We ran r2SCAN+rVV10 with HSE06 band edges on tetragonal strontium tungstate (001) on orthorhombic Gd3NbO7(010) (remark: 4f levels left out) and found that its VBO (SrWO4 − Gd3NbO7) is -1.83 eV and its CBO (SrWO4 − Gd3NbO7) is -0.14 eV.
We ran HSE06 + spin-orbit coupling on the barium strontium silicide Ba3SrSi2 (Pmc2_1, No. 26) and found that its thermopower S (undoped, c direction, 300 K) is -569 μV/K, its thermopower S (undoped, c direction, 600 K) is -241 μV/K and its thermopower S (undoped, c direction, 900 K) is -209 μV/K.
We ran r2SCAN+rVV10 on triclinic calcium pyrovanadate (001) with a hexagonal Pt2B(10-10) overlayer and found that its d_min (film–substrate) is 1.38 angstrom and its dipole-induced potential shift at the interface is 0.01 eV.
We ran r2SCAN+U on the manganese vanadium oxide MnVO4 (Pc, No. 7) and found that its depth of the other spin channel's band edge below the valence band maximum is 1.25 eV and its absolute difference between majority- and minority-spin CBM energies is 0.75 eV.
We ran r2SCAN+rVV10 on C10H22I2N10NiS2 (P-1, No. 2) and found that its effective DOS N_v (T = 300 K) is 6.2e+20 per cm³, its energy offset ΔE to the next same-spin valence band is 0.18 eV and its energy separation between the spin-up and spin-down valence-band maxima is 0.25 eV.
We ran r2SCAN on intermetallic La2AgAu3 (Fmmm, No. 69) and found that its principal component of the electric field gradient at the silver site is 14.3 ×10²¹ V/m² and its EFG asymmetry parameter η at the Ag site is 0.01.
We ran r2SCAN on Nd2MoO6 (I41/acd) and found that its B/G ratio is 2.21, its compressional wave velocity is 5.41 km/s, its shear sound velocity is 2.88 km/s, its average sound speed v_avg is 3.21 km/s, its Debye temperature θ_D is 394 K and its amorphous limit of the lattice thermal conductivity is 1.1 W/(m K).
When a (103)-oriented Sr8Bi4OF2 surface (I4/mmm, No. 139) (top layer half a layer of SrO, then Sr) is calculated with r2SCAN+rVV10, the outward relaxation of surface Sr atoms relative to the slab center is 0.06 angstrom and the outward relaxation of surface O atoms relative to the slab center is -0.26 angstrom.
We ran r2SCAN on the yttrium tungsten nitride YWN3 (R3c, No. 161) (-3% strain applied along the [11-20] axis) (remark: doubtful: two programs disagree under PBEsol) and found that its static k value is 74.1.
When tetragonal AlGaAs2(100) [zincblende (110)] with a hexagonal dysprosium(10-10) overlayer is calculated with r2SCAN+rVV10, the d_min (film–substrate) is 2.70 angstrom and the dipole-induced potential shift at the interface is -1.10 eV.
When AuGeF6 (P-1, No. 2) is calculated with HSE06, the computed minimum direct band gap is 3.22 eV and the computed band gap in the presence of spin-orbit coupling is 3.03 eV.
When a (111)-oriented surface of silver gold phosphide AgAuP3 (C2/m, No. 12) (top layer half a layer of Ag, then P) is calculated with r2SCAN, the surface energy is 0.59 J/m^2.